DFT results

FrCm(SeO<sub>4</sub>)<sub>2</sub> in P-3, #147 / r2SCAN / valence-band separation E<sub>v1</sub> − E<sub>v2</sub> within the VBM spin channel 0.01 eV
a-Si$_{17.6}$B$_{9.8}$P$_{6.4}$O$_{66.1}$ / r2SCAN+rVV10 (remark: a learned potential made the glass; this method failed its lab check; its conductivities tend to be low) / κ<sub>AF</sub> at 600 K 0.946 W/(m K)